Computed values

Within r²SCAN+U+rVV10, Cr<sub>2</sub>VO<sub>3</sub>(OH)<sub>3</sub> (space group P2<sub>1</sub>2<sub>1</sub>2<sub>1</sub>, #19) is found to have a volume of the unit cell (Z = 4) of 379.7 Å³.